DFT results

At the r2SCAN+rVV10 level, the SnO (001) (litharge structure)/Sr (001) interface (remark: this method failed its lab check) shows a work of separation of 0.50 J m⁻², a work of adhesion (capped at twice the metal surface energy) of 0.50 J m⁻² and a Young contact angle θY of 78 degrees. At the DFT (r2SCAN) level, CaIrO4 (P2_1, monoclinic) shows an average on-site IFC (Ca) of 118 N/m, an average on-site IFC (Ir) of 661 N/m and an average on-site IFC (O) of 212 N/m. At the r2SCAN + SOC level, positive charge carriers (holes) in TeSe (P1, triclinic) (remark: The undoped crystal's own electrons and holes change the coefficient by 10 μV/K or more up to 10¹⁸ per cm³ at 600 K and up to 10¹⁹ at 900 K, and the second set's often at heavier doping and lower temperature too. Those values hang on the gap, and on giving electrons and holes the same relaxation time. r2SCAN usually makes a gap too narrow. HSE06 gives these bands a gap of 0.86 eV) shows a thermopower at 900 K for a doping level of 1e+18 cm⁻³ of 175 μV K⁻¹, a thermopower at 900 K for a doping level of 1e+19 cm⁻³ of 429 μV K⁻¹, a thermopower at 900 K for a doping level of 1e+20 cm⁻³ of 291 μV K⁻¹ and a thermopower at 900 K for a doping level of 1e+21 cm⁻³ of 117 μV K⁻¹. At the r2SCAN+rVV10 level, BaMgBiF (P4/nmm, tetragonal) (at 600 K) shows a 50% thermal conductivity accumulation frequency at 100 nm grain size of 50 cm-1 and a 90% thermal conductivity accumulation frequency at 100 nm grain size of 187 cm-1. At the AM05 level, a neutral Cs vacancy in CsMg2Cd2As3 (P4mm) (32-atom cell) shows a calculated width of the largest electronic gap close to EF of 1.072 eV and a calculated gap between the highest occupied and lowest unoccupied levels of 0.000 eV. At the DFT (r2SCAN) level, Li2ZnSi (110) (F-43m, cubic) (6.3 Å film) (remark: doubtful: it includes the strain energy of another functional's geometry) shows a γ_surf of 0.81 J m⁻². According to DFT (r2SCAN), Y7Au3 (P63mc) has a N(EF) of 0.88 per eV per atom. At the DFT (r2SCAN) level, Ti2MnRh3 (Cmmm, orthorhombic) shows a rigidity modulus of 65.0 GPa, a Young's modulus (Y) of 176 GPa, a transverse contraction ratio of 0.35, a D_calc of 8.79 g/cm³, a bulk modulus B of 195 GPa and a universal anisotropy of 1.5. At the DFT (r2SCAN) level, SrAuIn6 (P4/mmm) (remark: metallic, and in good metals electrons carry most of the heat) shows a B/G of 3.30, a longitudinal sound velocity vL of 3.04 km s⁻¹, a shear wave velocity of 1.41 km s⁻¹, a Debye sound velocity vD of 1.59 km s⁻¹, a Debye temperature TD of 158 K and a minimum lattice thermal conductivity κ_min of 0.36 W/(m K). At the DFT (r2SCAN) level, Mo3AuN (Pm-3m, cubic) shows an optical dielectric constant (real part, 633 nm) of -5.4 and an imaginary relative permittivity (2nk) at 633 nm of 26. At the DFT (r2SCAN) level, Sc4InSiN2 (P-6m2, hexagonal) shows an ωp of 3.93 eV, a √⟨v_F²⟩ of 4.74 ×10⁵ m/s, a resistivity–mean free path product (ρλ) of 16.1 ×10⁻¹⁶ Ω m², a lowest plasma frequency ωp of 1.15 eV, a largest principal plasma frequency of 4.75 eV and a resistivity–mean free path product along the best axis of 11.2 ×10⁻¹⁶ Ω m². At the DFT (r2SCAN) level, AgF2 (I4/mcm) shows a zz component of the F electric-field-gradient tensor in its principal axis system of 18.0 ×10²¹ V/m² and an asymmetry parameter of the electric field gradient at F of 0.25.